First-principles data

SrYO(BO3) (space group Pnma)
functional: r²SCAN
field gradient Vzz (B): 2.71 ×10²¹ V/m²
field gradient's asymmetry (B): 0.02
quadrupole coupling size (B): 2.66 MHz
highest NQR line (B): 1.33 MHz

orthorhombic SrLuCuTeSe2 (space group Cmcm, No. 63)
functional: r2SCAN+rVV10
field gradient Vzz (Sr): -2.80 ×10²¹ V/m²
field gradient's asymmetry (Sr): 0.57
quadrupole coupling size (Sr): 20.6 MHz
highest NQR line (Sr): 3.35 MHz
field gradient Vzz (Lu): 4.52 ×10²¹ V/m²
field gradient's asymmetry (Lu): 0.53

KTlCuCl3 (space group Cmcm)
functional: r2SCAN+rVV10
field gradient Vzz (Cu): -3.02 ×10²¹ V/m²
field gradient's asymmetry (Cu): 0.30
quadrupole coupling size (Cu): 16.1 MHz
highest NQR line (Cu): 8.14 MHz

ZnRhTeO6 (space group P-31c)
functional: r²SCAN
field gradient Vzz (Zn): -0.41 ×10²¹ V/m²
field gradient's asymmetry (Zn): 0.06
quadrupole coupling size (Zn): 1.21 MHz
highest NQR line (Zn): 0.362 MHz
field gradient Vzz (Rh): 6.50 ×10²¹ V/m²
field gradient's asymmetry (Rh): 0.00

tetragonal TaCoNi6 (space group P4/mmm, No. 123)
functional: r²SCAN
field gradient Vzz (Ta): -6.46 ×10²¹ V/m²
field gradient's asymmetry (Ta): 0.11
quadrupole coupling size (Ta): 495 MHz
highest NQR line (Ta): 106 MHz
field gradient Vzz (Co): -3.98 ×10²¹ V/m²
field gradient's asymmetry (Co): 0.24

BaAu2P (space group I-4m2)
functional: r2SCAN+rVV10
field gradient Vzz (Ba): -1.78 ×10²¹ V/m²
field gradient's asymmetry (Ba): 0.00
quadrupole coupling size (Ba): 10.2 MHz
highest NQR line (Ba): 5.09 MHz

hexagonal CaLaNi6Pd2B2 (space group P6/mmm, No. 191)
functional: r²SCAN
field gradient Vzz (Ca): 4.11 ×10²¹ V/m²
field gradient's asymmetry (Ca): 0.00
quadrupole coupling size (Ca): 4.06 MHz
highest NQR line (Ca): 0.869 MHz
field gradient Vzz (La): 25.5 ×10²¹ V/m²
field gradient's asymmetry (La): 0.00

cubic Sr6Sb2ON (space group Fm-3m, No. 225)
functional: r2SCAN+rVV10
field gradient Vzz (N): 0.00 ×10²¹ V/m²